First-principles data

At the r2SCAN+rVV10 with HSE06 band edges level, cubic gallium arsenide (110) with an orthorhombic bismuth metasilicate (100) overlayer shows a valence band step from the substrate to the film of -2.40 eV.
According to r2SCAN+rVV10, Cs2SrU2S7 (I4/mmm) has a convex hull distance ΔE_hull of 39 meV atom⁻¹, a cohesive energy Ec of 4.82 eV/atom, a mass per unit volume of 4.75 g/cm3 and a formation energy with SOC of -1.751 eV/atom.
According to HSE06, Ti3Sn (Pm-3m) (-0.8% biaxial strain in the (001) plane) (remark: doubtful) has a Fermi velocity averaged over the Fermi surface of 2.308 10⁵ m/s.
At the r²SCAN level, Pb4Gd3BiO14 (R-3m) shows a Gd spin moment magnitude (with SOC) of 6.85 Bohr magnetons and a total spin magnetization with SOC of 6.97 μB per formula unit.
According to r2SCAN+rVV10 with HSE06 band edges, a Te vacancy defect in chalcopyrite silver gallium ditelluride has a PL FWHM (300 K, hole capture, initial charge -1) of 0.20 eV.
According to r²SCAN, Mg2Ge2As3P (C2) (remark: signs depend on the cell's orientation) has a Pockels coefficient r61 of 3.08 pm/V, a Pockels coefficient r43 of -2.99 pm/V, a Pockels coefficient r32 of -2.93 pm/V, a Pockels coefficient r12 of 2.91 pm/V, a Pockels coefficient r41 of -2.60 pm/V and a Pockels coefficient r63 of -2.42 pm/V.
According to r²SCAN, Ce5AgSn3 (P6_3/mcm) has a number of electrons in occupied 5s states per Sn atom of 1.4, a centre of gravity of the occupied Sn 5s states with respect to the Fermi energy of -6.92 eV, a number of electrons in occupied 5p states per Sn atom of 2.9 and a centre of gravity of the occupied Sn 5p states with respect to the Fermi energy of -1.53 eV.
At the r2SCAN+rVV10 level, I4/mmm Mn2Au(001) on Pa-3 MgSe2(100) shows a closest atomic contact across the interface of 2.46 Å and an interface dipole potential of -1.34 eV.
According to r²SCAN, ScInSn2 (P4/mmm) has an average volume per atom of 24.6 Å^3/atom.
At the r2SCAN with HSE06 band edges level, a substitutional Gd impurity at the Pb site in PZT 75/25 (P1) (site 1a at 0 0 0) (remark: further charges may be stable; 4f levels left out) shows a transition level ε(+/0) measured from the VBM of 3.21 eV and a transition level ε(+/0) measured down from the CBM of 0.76 eV.
At the r2SCAN with HSE06 band edges level, a substitutional Ce impurity at the Lu site in lutetium sesquioxide (Ia-3) (site 8a at 0 0 0, in the growth that favours it most) shows a formation energy (charge +1, Fermi level at VBM) of -3.02 eV, a formation energy (charge 0, Fermi level at VBM) of 0.29 eV and a formation energy (charge -1, Fermi level at VBM) of 5.60 eV.
At the PBEsol level, the (100) iridium(IV) oxide surface (P4_2/mnm) (11.2 Å film) shows a DOS within ~0.2 eV of EF of 0.800 states/eV per atom.